{"compound": "monoclinic Al2 Li1 Na1 O12 Si4", "space_group": "C2, monoclinic", "method": "SevenNet-0 (machine-learned potential)", "unit cell volume [Å³]": 410.7, "number of formula units Z": 2}
{"compound": "tetragonal B1 Ca1 N1 Ni1", "space_group": "P4/nmm, tetragonal", "method": "DFT-r2SCAN", "volume of the conventional unit cell [Å³]": 93.28, "number of formula units Z": 2}
{"compound": "AuBe5-type UPt₅", "method": "DFT-r2SCAN", "unit cell volume [Å³]": 415.7, "number of atoms in the cell": 24, "volume per atom [Å³]": 17.32}
{"compound": "hexagonal chromium disilicide (CrSi₂)", "space_group": "P6₄22, hexagonal", "method": "rSCAN", "cell volume [Å³]": 104.9, "number of atoms in the cell": 9}
{"compound": "triclinic Cu1 F6 Mn1", "space_group": "P1̄, triclinic", "method": "DFT-PBE", "conventional cell volume [Å³]": 200.5, "number of atoms in the cell": 16, "volume per atom [Å³]": 12.53}
{"compound": "pyrophanite (manganese titanate)", "space_group": "R3̄, rhombohedral", "method": "DFT-HSE06", "unit cell volume (hexagonal axes) [Å³]": 324.6, "number of formula units Z": 6}
{"compound": "cubic Ag1 Au1 Ba1 Sr1", "space_group": "F4̄3m, cubic", "method": "DFT-HSE06", "unit cell volume [Å³]": 505.3, "number of formula units Z": 4}
{"compound": "orthorhombic Al1 Ba3 Sb3", "space_group": "Cmce, orthorhombic", "method": "DFT-r2SCAN", "unit-cell volume [Å³]": 2195, "number of formula units Z": 8}